Computed values

DFT (PBEsol) gives orthorhombic Co3 Ga2 Ge1 (space group Cmmm, orthorhombic) (under +3.6% shear between [100] and [001]) a lowest optical phonon at the zone centre (negative if imaginary) of 97.60 cm⁻¹.
PET-OMat-S (machine-learned potential) predicts that trigonal Cu2 Mg1 Pd3 (space group P-3m1, trigonal) has a lowest optical phonon at the zone centre (negative if imaginary) of 94.83 cm⁻¹.
PET-OMAD-S (machine-learned potential) predicts that tetragonal Be1 Hg3 S4 (space group I-42m, tetragonal) (+1% (001) biaxial strain) has a lowest optical phonon at the zone centre (negative if imaginary) of 34.21 cm⁻¹.
HSE06 hybrid DFT gives Ti2S (space group P63/mmc) (on the lattice of Hf2S) a lowest optical phonon at the zone centre (negative if imaginary) of 102.5 cm⁻¹.
r2SCAN meta-GGA gives rhombohedral ordered Sc0.5In0.5N (space group R-3m, rhombohedral) (at the lattice parameters of YScN2) a lowest optical phonon at the zone centre (negative if imaginary) of 102.5 cm⁻¹.
PET-MAD-S 1.6 (machine-learned potential) predicts that tetragonal Ag1 Cl4 Cs5 (space group I4/mmm, tetragonal) has a lowest optical phonon at the zone centre (negative if imaginary) of 16.76 cm⁻¹.
DFT (PBEsol) predicts that Zr2CoAs4 (space group P-4m2) has a lowest optical phonon at the zone centre (negative if imaginary) of 87.98 cm⁻¹.
r2SCAN meta-GGA predicts that tetragonal Na1 O2 Sc1 (space group I-42d, tetragonal) has a lowest optical phonon at the zone centre (negative if imaginary) of 179.2 cm⁻¹, a mean electronic relative permittivity of 3.016, a long-wavelength refractive index (mean over directions) of 1.737 and a birefringence (extraordinary less ordinary index) of 0.056.